Simulation summary

Within r2SCAN, ordered UAs₀.₅P₀.₅ (C2/c, no. 15) (remark: the crystal is unstable) is found to have an energy released on reaction with ice of 2.19 eV per molecule.